formula; case; functional; remark; result
wurtzite gallium nitride; Mn-vacancy pair (MnGa–VGa); HSE06; another spin is within 0.1 eV; "net spin moment (charge +2) 1 μB; net spin moment (charge +1) 2 μB; net spin moment (charge 0) 5 μB; net spin moment (charge -1) 2 μB"
c-silicon; Al-Co pair (Al_{Si}–Coᵢ); HSE06; -; net spin moment (charge 0) 2 μB
diamond-cubic germanium; Si-vacancy pair (SiGe–VGe); HSE06; -; net spin moment (charge -3) 1 μB
beta-gallium oxide; Al-N pair (AlGa–NO); HSE06; "Al_Ga–N_O(+5) may not be converged; the host may rearrange around Al_Ga–N_O(+5)"; net spin moment (charge +5) 0 μB